DFT results

## LiZr3Ni2N (space group Fd-3m)
PBEsol results
unit cell volume (Z = 16): 1603 Å³

## LuInV2O8 (space group I-4m2)
PET-MAD-S 1.6 (machine-learned potential) results
unit cell volume: 299.2 Å³
number of atoms in the cell: 24

## La4Al4SeS (space group C2/m)
SG4 results
unit cell volume: 501.9 Å³
number of atoms in the cell: 20
volume per atom: 25.09 Å³

## fluorite-type SiO2
rev-vdW-DF2 results
unit cell volume: 95.25 Å³
number of atoms in the cell: 12

## MoAsO4 (space group Pna21)
r2SCAN+U results
unit cell volume (24 atoms): 314.4 Å³

## Mg2MnWO6 (space group R3)
r2SCAN+U results
unit cell volume (hexagonal axes, 30 atoms): 326.1 Å³
volume per atom: 10.87 Å³

## MgCdZn4O6 (space group Cm)
PBE results
unit cell volume: 311.6 Å³
number of formula units Z: 2

## Hf3TiRh4Si4 (space group Cc)
PET-OMAD-S (machine-learned potential) results
unit cell volume: 724.4 Å³
number of formula units Z: 4
volume per atom: 15.09 Å³

## AlAsS4 (space group I-4)
LDA results
remark: doubtful: it relaxed to a cell whose proportions differ from the given one's by over 8%
unit cell volume: 261.4 Å³
number of formula units Z: 2

## Cs2TiBr6 (space group Fm-3m)
r2SCAN results
unit cell volume (Z = 4): 1268 Å³

## ZrIrCoAl (space group F-43m)
PBEsol results
unit cell volume: 235.7 Å³
number of atoms in the cell: 16

## Y2AlN3 (space group C2/m)
r2SCAN results
unit cell volume: 307.6 Å³
number of atoms in the cell: 24
volume per atom: 12.82 Å³